With r²SCAN+rVV10 with HSE06 band edges, we obtain for P-6m2 LiPd(10-10) on F-43m BeTe(110) (remark: this method failed a lab check: a barrier's change between two metals on one substrate) an electron barrier height of 1.64 eV and a hole barrier height of 0.75 eV.
With DFT-r2SCAN, we obtain for the 119Sn Mössbauer spectrum of Mg8Ag6Sn (space group R-3) an isomeric shift of Sn referred to CaSnO$_{3}$ or SnO$_{2}$ of 1.99 mm/s, a Mössbauer quadrupole splitting of tin of -0.80 mm/s, an EFG tensor eigenvalue V$_{zz}$ for Sn of 9.68 ×10²¹ V/m² and a η of the EFG at Sn of 0.00.
Calculations on baddeleyite-type ScOF (evaluated at temperature T = 300 K) with DFT-r2SCAN yield a 50% thermal conductivity accumulation frequency of 125 cm-1 and a 90% thermal conductivity accumulation frequency of 389 cm-1.
With DFT-r2SCAN, we obtain for YFeScCrN$_{4}$ (space group P2$_{1}$2$_{1}$2) a density ρ of 5.59 g/cm3, a formation energy with respect to competing phases of 121 meV per atom and a cohesive energy of the solid of 5.61 eV per atom.
With vdW-DF3-opt1, we obtain for neutral In on the Ga site (site 1 of 3) in In$_{2}$Ga$_{3}$P$_{4}$As (space group Cm) (30-atom supercell, referenced to the pure elements) (remark: doubtful: it includes the strain energy of another functional's geometry) a defect formation energy of 0.29 eV.
With DFT-r2SCAN, we obtain for YRhGe$_{2}$ (space group Immm) an yttrium 4d occupation number per atom of 2.1, a mean energy of the filled yttrium 4d states measured from the Fermi level of -2.68 eV, a rhodium 4d occupation number per atom of 8.4, a mean energy of the filled rhodium 4d states measured from the Fermi level of -2.93 eV, a germanium 4s occupation number per atom of 1.4 and a mean energy of the filled germanium 4s states measured from the Fermi level of -8.89 eV.
Calculations on Y$_{2}$Ti$_{2}$O$_{5}$Se$_{2}$ (space group I4/mmm) with r²SCAN with spin–orbit coupling (remark: The undoped crystal's own electrons and holes change the coefficient by 10 μV/K or more up to 10¹⁹ per cm³ at 600 K and up to 10²⁰ at 900 K, and the second set's often at heavier doping and lower temperature too. Those values, of which some even have their sign reversed, hang on the gap, and on giving electrons and holes the same relaxation time. r2SCAN usually makes a gap too narrow. HSE06 gives these bands a gap of 1.13 eV) yield a relaxation-time-normalized electrical conductivity of the undoped crystal at 300 K of 0.0012 ×10¹⁸ per Ω m s, a relaxation-time-normalized electrical conductivity of the undoped crystal at 600 K of 0.13 ×10¹⁸ per Ω m s and a relaxation-time-normalized electrical conductivity of the undoped crystal at 900 K of 0.79 ×10¹⁸ per Ω m s.
With r²SCAN with HSE06 band edges, we obtain for a vanadium-on-In substitution in InAl$_{3}$As$_{4}$ (space group P$\bar{4}$3m) a ZPL energy for hole capture by the -1 charge state of 1.69 eV, a Franck-Condon shift d$_{FC}$ for capture of a hole by a center of charge -1 of 0.16 eV, a mean phonon energy ħω for hole capture at q = -1 of 28 meV, a Huang–Rhys factor (lower bound) for hole capture in the -1 charge state of 5.5, a crossing-point barrier for nonradiative multiphonon hole capture by the center in charge state -1 of 3.80 eV and a peak emission energy E$_{em}$ for hole capture at charge -1 (if radiative) of 1.54 eV.
With DFT-r2SCAN, we obtain for VNi$_{5}$Zn$_{4}$ (space group P4/mmm) a C11 of 284 GPa, a C12 of 95.9 GPa, a C13 of 160 GPa, a C33 of 220 GPa, a C44 of 123 GPa and a C66 of 58.3 GPa.
Calculations on Cr4Co8Al3Ge (space group R-3m) with DFT-r2SCAN yield a calculated energy gap E$_{g}$ in the insulating spin channel of 1.50 eV.
With DFT-r2SCAN, we obtain for ZnInGaSeS$_{3}$ (space group P1) (remark: signs depend on the cell's orientation) an electrooptic constant r$_{52}$ of 3.28 pm/V, an electrooptic constant r$_{41}$ of 3.27 pm/V, an electrooptic constant r$_{63}$ of 2.95 pm/V, an electrooptic constant r$_{43}$ of 0.47 pm/V, an electrooptic constant r$_{51}$ of -0.46 pm/V and an electrooptic constant r$_{22}$ of 0.43 pm/V.
Calculations on YTeF (space group P6$_{3}$mc) (using the YSeF cell parameters) with DFT-r2SCAN yield a min. optical phonon freq. at Γ (imag. as negative) of -26.55 cm-1, an orientationally averaged electronic relative permittivity ε$_{r}$,∞ of 6.165 and a long-wavelength refractive index n$_{∞}$ averaged over polarisation directions of 2.483.
With r²SCAN+rVV10 with HSE06 band edges, we obtain for a Cd vacancy in Cd$_{2}$SnSiAs$_{4}$ (space group I$\bar{4}$) (crystallographic site 2c, frac. coords. [0, 0.5, 0.25]) (remark: further charges may be stable) a 300 K emission peak width (FWHM) for capture of a CBM electron by the +2 charge state of 0.29 eV.
Calculations on the (11-22) surface of Na2Te (space group P63/mmc) (against: water) with band alignment in DD-RSH-CAM (as a correction to r²SCAN+rVV10) yield a conduction-band margin for HER at pH 7 from DD-RSH-CAM of 1.85 eV, an E(O₂/H₂O) − E$_{VBM}$ at pH 7 from DD-RSH-CAM of 0.41 eV and a min(HER margin, OER margin) at pH = 7 with the DD-RSH-CAM functional of 0.41 eV.
With r²SCAN+DMFT at 600 K, we obtain for Ba$_{2}$Ru$_{3}$O$_{10}$ (space group C2/m) a magnetic-ion contribution to the states at the poorer edge of the DMFT gap (0 if there is no gap or a wide band sets it) of 0.00 %.
Calculations on MgNi$_{2}$Zn (space group Fm$\bar{3}$m) with DFT-r2SCAN yield a nickel site moment of 0.22 μB.